Calculations on C12H12F12 (P-1) with r2SCAN+rVV10 yield an energy of formation of -0.89 eV/atom.